Simulation summary

At the DFT-r2SCAN level, Sc3N2 (#166) shows a cell volume V (hexagonal axes) of 213.6 Å³, a number of atoms in the cell of 15 and a volume per atom of 14.24 Å³.
According to r2SCAN+rVV10, Pt4Se3Br2 (#119) has a conventional cell volume of 414.0 Å³ and a number of formula units Z of 2.
According to Stillinger-Weber (force field), CdHg3Te4 (Amm2) has a volume of the conventional unit cell of 540.3 Å³ and a number of atoms in the cell of 16.
At the DFT-r2SCAN level, rocksalt germanium monoselenide shows a volume of the conventional unit cell of 177.2 Å³ and a number of atoms in the cell of 8.
At the DFT-r2SCAN level, PrPdIn5 (#123) shows a unit-cell volume (7 atoms) of 170.0 Å³.
According to DFT-PBE, Ni5CuSb2 (#38) has a volume of the conventional unit cell of 212.7 Å³, a number of atoms in the cell of 16 and a volume per atom of 13.29 Å³.
According to PW91, ZrTiSi2 (Pmn21) has a cell volume V of 131.9 Å³, a number of formula units Z of 2 and a volume per atom of 16.49 Å³.
According to rev-vdW-DF2, AlB5N6 (#38) has a cell volume V of 229.4 Å³ and a number of formula units Z of 2.
According to DFT-PBEsol, CoAgTe4 (#10) has a conventional cell volume of 143.7 Å³, a number of formula units Z of 1 and a volume per atom of 23.95 Å³.
At the PET-OMAD-S (machine-learned potential) level, MgY2Ag (#99) (remark: doubtful: it relaxed to a cell whose proportions differ from the given one's by over 8%) shows a conventional cell volume (Z = 1) of 98.37 Å³.
According to DFT-r2SCAN, FeNi14Rh (#38) has a volume of the unit cell (32 atoms) of 348.8 Å³.
According to SevenNet-0 (machine-learned potential), RuCoNiSi6 (#107) has a volume of the conventional unit cell of 249.1 Å³ and a number of formula units Z of 2.
At the HSEsol level, θ-CuAl2 (I4/mcm) shows a cell volume V (Z = 4) of 172.8 Å³ and a volume per atom of 14.40 Å³.
According to MACE-MPA-0 (machine-learned potential), Fe2GeO (#65) (remark: doubtful: it relaxed to a cell whose proportions differ from the given one's by over 8%) has a unit-cell volume of 126.5 Å³ and a number of formula units Z of 2.
At the DFT-r2SCAN level, Cu2Mg7Ti9N18 (#12) shows a cell volume V of 700.6 Å³ and a number of atoms in the cell of 72.
At the DFT-PBEsol level, La3Zr2N4 (#164) shows a unit cell volume of 151.0 Å³ and a number of atoms in the cell of 9.
At the PBE+U level, LiGdMo2O8 (P2/c) shows a volume of the conventional unit cell (Z = 2) of 307.0 Å³.
According to DFT-r2SCAN, Co6Al (#148) has a unit-cell volume (hexagonal axes, 21 atoms) of 237.2 Å³ and a volume per atom of 11.30 Å³.
At the r2SCAN+rVV10 level, Cs5SbSe4Cl2 (#38) shows a volume of the conventional unit cell of 1019 Å³ and a number of atoms in the cell of 24.
According to DFT-PBEsol, V2SiGe (#47) has a cell volume V of 53.20 Å³, a number of formula units Z of 1 and a volume per atom of 13.30 Å³.
At the MACE-MPA-0 (machine-learned potential) level, antipolar orthorhombic hafnium dioxide shows a cell volume V (24 atoms) of 268.6 Å³ and a volume per atom of 11.19 Å³.
At the TM level, Ta2Re7 (P-3m1) shows a conventional cell volume (Z = 1) of 137.5 Å³ and a volume per atom of 15.27 Å³.
According to DFT-r2SCAN, Pb2Os2O7 (#227) has a volume of the conventional unit cell (88 atoms) of 1147 Å³ and a volume per atom of 13.03 Å³.
According to PET-OMat-S (machine-learned potential), platinum dibromide (PtBr2) (#14) has a volume of the conventional unit cell of 398.1 Å³, a number of formula units Z of 4 and a volume per atom of 33.17 Å³.
According to PET-OMAD-S+D3(BJ) (machine-learned potential), BiSbTe3 (#11) has a cell volume V of 305.8 Å³ and a number of formula units Z of 2.
According to DFT-HSE06, GaAl2As3 (P3m1) has a volume of the conventional unit cell (Z = 2) of 274.7 Å³.
According to PET-OMAD-S (machine-learned potential), GeSiCSn (#160) has a unit cell volume (hexagonal axes) of 219.8 Å³, a number of atoms in the cell of 12 and a volume per atom of 18.32 Å³.
According to MACE-MPA-0 (machine-learned potential), cubic double perovskite barium yttrium niobate has a volume of the unit cell of 626.9 Å³ and a number of atoms in the cell of 40.
At the DFT-r2SCAN level, TiNbAlN (#187) shows a cell volume V of 108.6 Å³ and a number of atoms in the cell of 8.
At the r2SCAN+rVV10 level, C10H8O3 (P-1) shows a unit cell volume of 375.1 Å³ and a number of atoms in the cell of 42.
According to r2SCAN+D3, I (Immm) has a conventional cell volume (2 atoms) of 82.62 Å³.
According to PET-OMat-S (machine-learned potential), Hg3S2Se (I-4m2) has a unit cell volume of 338.7 Å³ and a number of formula units Z of 2.